Computed values

crystal	space group	theory	result
TlMnAuCl6	C2	r2SCAN+U+rVV10 shifted to the HSE06 gap	refractive index at 589 nm (at 32° from c) 1.87; refractive index at 589 nm (along b) 2.25; refractive index at 589 nm (at 39° from a) 2.34
GdAlO3	R-3c	r2SCAN shifted to the HSE06 gap	refractive index at 589 nm (across c) 1.97; refractive index at 589 nm (along c) 1.93
CuP15	P-1	r2SCAN+rVV10 shifted to the HSE06 gap	refractive index at 589 nm (at 43° from a) 3.60; refractive index at 589 nm (at 35° from c) 4.06; refractive index at 589 nm (at 33° from b) 4.39
Rb2SrThO4	P2/m	r2SCAN shifted to the HSE06 gap	refractive index at 589 nm (at 37° from c) 1.79; refractive index at 589 nm (along b) 1.84; refractive index at 589 nm (at 19° from a) 1.86